Within DFT-r2SCAN, barium superoxide [P21/c, monoclinic] is found to have an electron effective mass of 7.30 m_e.
Within mTASK, Ba3STe2 [P-3m1] is found to have an electron effective mass of 0.42 m_e.
Within DFT-r2SCAN, Ca2HoTaO6 [P21/c, monoclinic] is found to have an electron effective mass of 1.10 m_e.
Within DFT-r2SCAN, SrHgCd2F8 [Pmmm, orthorhombic] is found to have an electron effective mass of 0.51 m_e.